Simulation summary

Mn2Fe3Pt3 [R3m], at 3 GPa
functional: DFT-r2SCAN
average DOS within approximately ±0.4 eV of the Fermi level: 0.601 states/eV per atom
maximum spin magnetic moment on a single atom: 3.746 μ_B

MAX-phase Ti2GaN (0001) grown on hexagonal aluminum nitride (0001)B, coincidence cell 3
functional: r²SCAN+rVV10
shortest nearest-neighbor distance across the interface: 2.30 Å
interface dipole barrier: 1.41 eV

RbLiCaSe2 [I-4m2]
functional: PET-OMAD-S (machine-learned potential)
min. optical phonon freq. at Γ (imag. as negative): 30.36 cm⁻¹

Ni4PdPt3 [I4/mmm]
functional: EAM (force field)
bulk modulus: 209 GPa